Pb₂CuO₂ClBr (I4mm) by rSCAN => near-Fermi-level density of states (DOS, window half-width ≈ 0.2 eV) 0.145 states/eV per atom
TaMoNiPt (Pmmm) by WC => near-Fermi-level density of states (DOS, window half-width ≈ 0.2 eV) 0.773 states/eV per atom, mean Fermi velocity ⟨vF⟩ 3.693 10⁵ m/s
Sr₂Pd₃AgBi₄ (P-4m2) by r²SCAN => near-Fermi-level density of states (DOS, window half-width ≈ 0.2 eV) 0.403 states/eV per atom
V₆WSn (Pm-3), in the unit cell of V₆WGe by r2SCAN+SOC => near-Fermi-level density of states (DOS, window half-width ≈ 0.2 eV) 0.743 states/eV per atom
Ba₂AuCu (Fm-3m), in the unit cell of Ca₂AuCu by LDA (VWN) => near-Fermi-level density of states (DOS, window half-width ≈ 0.2 eV) 0.771 states/eV per atom, mean Fermi velocity ⟨vF⟩ 5.175 10⁵ m/s
MnPbAl₂ (I4/mmm), in the unit cell of MnGaAl₂ by LAK => near-Fermi-level density of states (DOS, window half-width ≈ 0.2 eV) 0.277 states/eV per atom, mean Fermi velocity ⟨vF⟩ 7.568 10⁵ m/s, spin polarization P close to the Fermi level 19.77 %, maximum site-projected spin moment 3.032 Bohr magnetons
MnAgZnIn (P4mm), uniaxially strained by -2.25% along [110], zero transverse strain by r²SCAN (remark: doubtful) => near-Fermi-level density of states (DOS, window half-width ≈ 0.2 eV) 0.361 states/eV per atom, spin polarization P close to the Fermi level -35.09 %
W₄C₃ (R-3m), in the unit cell of V₄C₃ by GGA-PBEsol => near-Fermi-level density of states (DOS, window half-width ≈ 0.2 eV) 0.399 states/eV per atom, G_Hill 251.7 GPa, Young's modulus (Voigt–Reuss–Hill average) 672.4 GPa, c11 996.2 GPa, c12 439.9 GPa, c13 582.6 GPa
CuPd₄Se (C2/m) by TM => near-Fermi-level density of states (DOS, window half-width ≈ 0.2 eV) 0.625 states/eV per atom
MgZrPt₄Ga₂ (Amm2), under biaxial strain of +2% in the (001) plane by SCAN+rVV10 => near-Fermi-level density of states (DOS, window half-width ≈ 0.2 eV) 0.340 states/eV per atom
RbPtF₆ (R-3), in the unit cell of KPtF₆ by GGA-PBEsol => near-Fermi-level density of states (DOS, window half-width ≈ 0.2 eV) 1.342 states/eV per atom
Ti₆Ru₅Ir (Immm), (0 0 1) face, 12.9 Å thick film by r2SCAN+SOC => near-Fermi-level density of states (DOS, window half-width ≈ 0.2 eV) 0.575 states/eV per atom
Nb₂CoMo₆ (C2/m) by r²SCAN => near-Fermi-level density of states (DOS, window half-width ≈ 0.2 eV) 0.713 states/eV per atom, spin polarization P close to the Fermi level 17.33 %, maximum site-projected spin moment 1.936 Bohr magnetons
Cu₂Ag₇ (P-31m), at 6 gigapascals by rMS-RPBEl => near-Fermi-level density of states (DOS, window half-width ≈ 0.2 eV) 0.234 states/eV per atom
WVC₂ (R-3m) by r²SCAN => near-Fermi-level density of states (DOS, window half-width ≈ 0.2 eV) 0.519 states/eV per atom, mean Fermi velocity ⟨vF⟩ 5.804 10⁵ m/s, orientationally averaged unscreened plasma frequency 7.377 eV, ωp (basal plane) 7.428 eV, c-axis unscreened plasma energy 7.274 eV, direction-averaged ρλ 5.793 10⁻¹⁶ Ω m²
InAl₄P₃N₂ (R3m) by GGA-PBEsol => near-Fermi-level density of states (DOS, window half-width ≈ 0.2 eV) 0.092 states/eV per atom, G_Hill 43.12 GPa, Young's modulus (Voigt–Reuss–Hill average) 112.8 GPa, c11 148.7 GPa, c12 61.05 GPa, c13 62.27 GPa
alpha-elemental tin (Fd-3m), ε_[110] = -3%, uniaxial by SCAN => near-Fermi-level density of states (DOS, window half-width ≈ 0.2 eV) 0.082 states/eV per atom
UAgP₂ (I4/mmm) by PBEsol+SOC (remark: doubtful) => near-Fermi-level density of states (DOS, window half-width ≈ 0.2 eV) 1.526 states/eV per atom, maximum site-projected spin moment 0.679 Bohr magnetons, maximum absolute local orbital moment 0.861 Bohr magnetons
Co4PtRh3 (R3m), on the lattice of Co4PtMn3 by GGA-PBEsol => near-Fermi-level density of states (DOS, window half-width ≈ 0.2 eV) 1.186 states/eV per atom, spin polarization P close to the Fermi level -12.65 %, maximum site-projected spin moment 1.626 Bohr magnetons
In₄NPAs₂ (P3m1), at 2 gigapascals by GGA-PBEsol => near-Fermi-level density of states (DOS, window half-width ≈ 0.2 eV) 0.105 states/eV per atom
BaCu2AlS4 (I-42m) by AM05 => near-Fermi-level density of states (DOS, window half-width ≈ 0.2 eV) 0.489 states/eV per atom
Fe₂MnNi (Fm-3m), in the unit cell of Fe₂MnPt by HSE06 => near-Fermi-level density of states (DOS, window half-width ≈ 0.2 eV) 0.412 states/eV per atom, spin polarization P close to the Fermi level -41.48 %, maximum site-projected spin moment 4.168 Bohr magnetons
CuPd (P3m1), on the lattice of RhPd by HSE06 => near-Fermi-level density of states (DOS, window half-width ≈ 0.2 eV) 0.419 states/eV per atom, mean Fermi velocity ⟨vF⟩ 7.440 10⁵ m/s
GaBNSb (Cmm2) by r2SCAN+D3(BJ) => near-Fermi-level density of states (DOS, window half-width ≈ 0.2 eV) 0.206 states/eV per atom, mean Fermi velocity ⟨vF⟩ 6.572 10⁵ m/s